DFT results

r2SCAN+rVV10 predicts that Sb4Te3S3 [Pmc2_1] has a total spin moment of 0.00 μB/formula unit. DFT-r2SCAN predicts that CuTiVS4 [Pmma] (remark: the magnetic order is undecided) has a magnetic moment of 1.99 μB/formula unit. r2SCAN+D4 gives ScAsTe [Pnma] a net moment of 0.00 μB per formula unit. DFT-r2SCAN predicts that Ni5Pd6S2 [I-4m2] (remark: the magnetic order is undecided) has a magnetic moment of 2.19 μB per formula unit. r2SCAN+D4 predicts that LuF3 [R-3] has a net moment of 0.00 μB per formula unit. DFT-HSE06 gives Y16SnC7S8 [P-1] a net moment of 0.00 μB per formula unit. r2SCAN+U predicts that Mn2OF3 [Amm2] has a total magnetic moment of 9.0 μB per formula unit. DFT-r2SCAN predicts that CuIn3P2S2 [P-4m2] has a net moment per formula unit of 0.00 μB.